Simulation summary

Cr8FeMn3O16 (Cm)
functional: r2SCAN+U
onset of opposite-spin states below the top of the valence band: 0.73 eV
width of the fully spin-polarized energy window above the CBM: 0.15 eV